BaSr2Ag2 (P4/mbm)
functional: r2SCAN
Drude plasma energy ħΩ_p: 2.07 eV
Fermi-surface rms average of vF: 3.38 ×10⁵ m/s
resistivity–mean free path product (ρλ): 43.5 ×10⁻¹⁶ Ω m²
ħω_p,min: 2.01 eV
largest principal plasma frequency: 2.18 eV
product of bulk resistivity and mean free path (ρ0λ) along the optimal axis: 38.9 ×10⁻¹⁶ Ω m²

Y2Fe3B6 (Cmmm)
functional: r²SCAN+SOC
orbital moment of Y for c-axis magnetisation: -0.002 Bohr magnetons

BaCuNbS4 (I-4)
functional: r2SCAN
formation energy from the elements: -1.4 eV per atom

La4IrSe3 (Cmmm)
functional: r2SCAN
width of the photon-energy range with indefinite permittivity: 0.00 eV
C*: 13
CIE L*: 58
redness (a*): -5
CIE b*: -12
smallest eigenvalue of the plasma frequency tensor: 2.02 eV

FeNi5Al2 (Pbam)
functional: r2SCAN
mean Bader basin volume V_Bader of Fe: 11.2 Å^3
mean Bader basin volume V_Bader of Ni: 13.6 Å^3
mean Bader basin volume V_Bader of Al: 5.3 Å^3

CaC2-III (C2/m), electrons
functional: HSE06+SOC
S (300 K, doping 1e+18 cm⁻³): -485 uV/K
S (300 K, doping 1e+19 cm⁻³): -289 uV/K
S (300 K, doping 1e+20 cm⁻³): -117 uV/K
S (300 K, doping 1e+21 cm⁻³): -29 uV/K

LaRhAsF (P4/nmm)
functional: r2SCAN
mean Bader basin volume V_Bader of La: 20.0 Å^3
mean Bader basin volume V_Bader of Rh: 17.1 Å^3
mean Bader basin volume V_Bader of As: 21.1 Å^3
mean Bader basin volume V_Bader of F: 13.0 Å^3

Hf2Co2Cu (Immm)
functional: r²SCAN+SOC
orbital moment of Hf for c-axis magnetisation: -0.002 Bohr magnetons
orbital moment of Co for c-axis magnetisation: 0.045 Bohr magnetons
Hf orbital moment for magnetization along the a axis: -0.005 Bohr magnetons
Co orbital moment for magnetization along the a axis: 0.037 Bohr magnetons

SrMg5Bi4 (P-3m1), electrons
functional: HSE06+SOC
S (300 K, doping 1e+19 cm⁻³): -160 uV/K
S (300 K, doping 1e+20 cm⁻³): -125 uV/K
S (300 K, doping 1e+21 cm⁻³): -18 uV/K

CuAgB2Se4 (P-1)
functional: r2SCAN
DOS near EF (about ±0.4 eV): 0.185 states/eV per atom
ω_max(Γ) of the simulation cell: 1016 cm^-1

K2SrNpS4 (P2/m)
functional: r²SCAN+rVV10
CBM effective mass: 9.70 m₀

Ni3AgO (Pm-3m)
functional: r2SCAN
real dielectric function ε1(633 nm): 2.7
imaginary part of the relative permittivity at 633 nm: 13

K3ReO4 (I-42m)
functional: r2SCAN
CBM effective mass: 4.20 m₀

Y2FeSi (Amm2)
functional: r2SCAN
optical reflectivity R at 450 nm: 47 %
optical reflectivity R at 550 nm: 50 %
optical reflectivity R at 633 nm: 47 %
optical reflectivity R at 650 nm: 47 %

InAsS3, neutral As antisite on the S site (next to 2 As and 1 In) in a sheet, 20 atoms per supercell, pure elements as reference
functional: PBEsol+D3(BJ)
remark: doubtful: it includes the strain energy of another functional's geometry
defect formation enthalpy ΔHf: 1.5 eV

vanadium aluminium carbide MAX phase, for T = 600 K
functional: r2SCAN
third-order force as a percentage of the second-order force for classical thermal displacements: 17
four-phonon percentage of the total scattering rate of heat-carrying phonons: 24
percentage of κ_lat carried by phonon coherences: 1

CaAs2O6 (P-31m)
functional: r2SCAN
degree of cancellation of the positive thermal expansivity contribution by negative-γ phonon modes at T = 300 K (r2SCAN meta-GGA): 2 %
αV/3 at 300 K (r2SCAN, full QHA): 6.2 ×10⁻⁶ K⁻¹

BaYPt2Ga2 (P-3m1)
functional: r2SCAN
CIELAB lightness L*: 81
color coordinate a*: 0.00
colour coordinate b*: 17
chroma in the CIE L*a*b* colour space: 17

AgGeTaO5 (C2/c)
functional: r2SCAN
tantalum 5d occupation number per atom: 2.3
band center ε_5d − E_VBM of occupied Ta states: -4.84 eV
oxygen 2p occupation number per atom: 5.0
band center ε_2p − E_VBM of occupied O states: -3.50 eV

HfTaNb2S8 (C2/m), +3% biaxial strain in the (100) plane, other dimensions held
functional: HSE06+D3(BJ)
calculated energy band gap: 0.0 eV

SnGe3Se8 (P-4)
functional: MVS
hole conductivity effective mass (directional harmonic mean): 0.533 m₀

V3IrGaTe8 (R3m)
functional: TM
calculated energy band gap: 0.0 eV

Tb3GaO6 (Cmc21), at 600 K
functional: r2SCAN
lattice component of thermal conductivity (κl): 3.0 W/(m·K)
isotope-pure lattice thermal conductivity (LTC): 3.0 W/(m·K)
lattice thermal conductivity including grain-boundary scattering (100 nm grains): 2.3 W/(m·K)
lattice component of thermal diffusivity: 1.0 mm²/s
volumetric heat capacity at constant volume: 2.89 MJ/(m³ K)
heat-capacity-weighted anharmonic phonon linewidth as a percentage of frequency: 4.1

La5Pb3Se (P63/mcm)
functional: r2SCAN
magnetization: 0.039 T
spin polarisation at the Fermi level: 80 %

B2Cl3I3 (P-6), at 1.5 GPa
functional: rev-vdW-DF2
atomic volume: 30 Å^3/atom

KRb3Pd2H4 (Amm2)
functional: r2SCAN
remark: without LO-TO splitting
maximum zone-center phonon frequency (no LO-TO splitting): 1681 cm^-1

P41212 SiO2(100) on P42/nmc ZrO2(100), fit 2
functional: r²SCAN+rVV10
closest atomic contact across the interface: 1.62 Å

LaMgZn2 (Fm-3m), (1 1 1) surface, terminated by a half-occupied layer of Zn, with La beneath and, on the other side, terminated by a half-occupied layer of Zn, with Mg beneath
functional: r2SCAN
surface energy γ̄ (mean of top and bottom surfaces): 1.07 J m-2
directionally averaged mean tensile surface stress f: 1.2 N/m

YPd5Ag2 (I4/mmm)
functional: r2SCAN
avg. Im ε_inter for λ from 800 to 2500 nm: 35

NdIrSi3 (I4mm)
functional: r2SCAN
mean Bader basin volume V_Bader of Nd: 18.5 Å^3
mean Bader basin volume V_Bader of Ir: 25.3 Å^3
mean Bader basin volume V_Bader of Si: 14.9 Å^3

Sc2WNi9 (P4/mmm)
functional: r2SCAN
interband part of Im ε(ω) at a photon energy of 0.5 eV: 26
interband part of Im ε(ω) at a photon energy of 0.75 eV: 34
interband part of Im ε(ω) at a photon energy of 1 eV: 33
interband part of Im ε(ω) at a photon energy of 1.25 eV: 40
interband part of Im ε(ω) at a photon energy of 1.5 eV: 53
interband part of Im ε(ω) at a photon energy of 2 eV: 38

Sc4PtAgAu2 (R-3m)
functional: r2SCAN
hyperbolic spectral bandwidth Δ(ħω): 0.00 eV
avg. Im ε_inter for λ from 800 to 2500 nm: 27